According to DFT (r2SCAN), orthorhombic PdAu8Sn2 (space group #71) has a 5p-projected electron count per Sn site in the occupied bands of 2.7 and a mean energy of the filled tin 5p states measured from the Fermi level of -4.07 eV.

According to r2SCAN+rVV10, rhombohedral SbAsP2 (space group #160) has a 5s-projected electron count per Sb site in the occupied bands of 1.8, a mean energy of the filled antimony 5s states measured from the Fermi level of -9.55 eV, a 5p-projected electron count per Sb site in the occupied bands of 3.0, a mean energy of the filled antimony 5p states measured from the Fermi level of -4.20 eV, a 4s-projected electron count per As site in the occupied bands of 1.8 and a mean energy of the filled arsenic 4s states measured from the Fermi level of -11.30 eV.

According to DFT (r2SCAN), U2ZrS5 (space group Pnma) has a 6d-projected electron count per U site in the occupied bands of 2.1, a 5f-projected electron count per U site in the occupied bands of 3.1, a mean energy of the filled uranium 5f states measured from the Fermi level of -0.60 eV, a 4d-projected electron count per Zr site in the occupied bands of 2.6, a 3p-projected electron count per S site in the occupied bands of 4.5 and a mean energy of the filled sulfur 3p states measured from the Fermi level of -4.14 eV.

According to DFT (r2SCAN), orthorhombic Fe5Ir (space group #65) has a 3d-projected electron count per Fe site in the occupied bands of 6.7, a mean energy of the filled iron 3d states measured from the Fermi level of -2.50 eV, a 5d-projected electron count per Ir site in the occupied bands of 8.1 and a mean energy of the filled iridium 5d states measured from the Fermi level of -3.29 eV.

According to r2SCAN+rVV10, C6H14S2Te (space group P-1) has a 5p-projected electron count per Te site in the occupied bands of 3.8, an occupied Te 5p band centre relative to the VBM of -1.91 eV, a 3p-projected electron count per S site in the occupied bands of 4.3 and an occupied S 3p band centre relative to the VBM of -2.28 eV.

According to DFT (r2SCAN), LaOsSi3 (space group I4mm) has a 5d-projected electron count per La site in the occupied bands of 2.3, a mean energy of the filled lanthanum 5d states measured from the Fermi level of -3.07 eV, a 4f-projected electron count per La site in the occupied bands of 0.2, a mean energy of the filled lanthanum 4f states measured from the Fermi level of -1.88 eV, a 5d-projected electron count per Os site in the occupied bands of 7.3 and a mean energy of the filled osmium 5d states measured from the Fermi level of -2.83 eV.

According to DFT (r2SCAN), orthorhombic YHfRh (space group #74) has a 4d-projected electron count per Y site in the occupied bands of 2.1, a mean energy of the filled yttrium 4d states measured from the Fermi level of -1.81 eV, a 5d-projected electron count per Hf site in the occupied bands of 3.0, a mean energy of the filled hafnium 5d states measured from the Fermi level of -1.91 eV, a 4d-projected electron count per Rh site in the occupied bands of 8.3 and a mean energy of the filled rhodium 4d states measured from the Fermi level of -2.80 eV.

According to DFT (r2SCAN), cubic VCoRuZn (space group #216) has a 3d-projected electron count per Zn site in the occupied bands of 9.9 and a mean energy of the filled zinc 3d states measured from the Fermi level of -7.21 eV.